crystal & symmetry & functional & result \\
\hline
Y2Pd2Cd & P4/mbm & r²SCAN & cell volume 219.4 Å³; number of formula units Z 2 \\
NaAg3Ti2O6 & C2/m & HSE & cell volume 310.6 Å³; number of atoms in the cell 24 \\
Nb2O2F3 & C2/c & GGA-PBEsol & cell volume 358.0 Å³; number of formula units Z 4 \\
cubic Ba (barium metal) & Im-3m & r²SCAN & cell volume 130.1 Å³; number of atoms in the cell 2 \\
monoclinic NaAlS2 & C2/c & r2SCAN+rVV10 & cell volume 1350 Å³; number of formula units Z 16 \\
monoclinic Zn3HgSSe3 & Pm & HSE & cell volume 190.2 Å³; number of formula units Z 1 \\
cubic Si4GeC3 & P-43m & GGA-PBEsol & cell volume (Z = 1) 100.8 Å³ \\
orthorhombic BeSiO3 & Pbcm & HSE & cell volume (20 atoms) 211.2 Å³ \\